With SevenNet-0 (machine-learned potential), we obtain for Al2Mo5V (P-4m2) a bulk elastic modulus of 218 GPa.
With r2SCAN+rVV10 with HSE06 band edges, we obtain for IrO2(101) (P42/mnm) on top of MgTe(10-10) (P63mc) (remark: this method failed a lab check: a barrier's change between two metals on one substrate) an electron Schottky barrier of 2.38 eV and a hole Schottky barrier of 0.732 eV.
Calculations on PtLaAs (I41md) with r2SCAN yield an unscreened plasma frequency of 2.39 eV, an rms Fermi velocity ⟨v_F²⟩^(1/2) of 3.47 ×10⁵ m/s, a ρ0 × λ of 32.4 ×10⁻¹⁶ Ω m², a plasma frequency along the direction where it is lowest of 1.63 eV, a largest principal plasma frequency of 2.69 eV and a best-axis ρλ of 24.9 ×10⁻¹⁶ Ω m².
With r2SCAN+SOC, we obtain for In5ZnY (P4/mmm) a density of states N(E) averaged over approximately EF ± 0.2 eV of 0.394 states/eV per atom.